Calculated properties

With HSE06, we obtain for p-type conduction in tetragonal Nd2O2Te [I4/mmm] a peak thermoelectric power factor per relaxation time at 300 K of 37 ×10¹⁰ W/(m K² s), a peak thermoelectric power factor per relaxation time at 600 K of 84 ×10¹⁰ W/(m K² s) and a peak thermoelectric power factor per relaxation time at 900 K of 130 ×10¹⁰ W/(m K² s).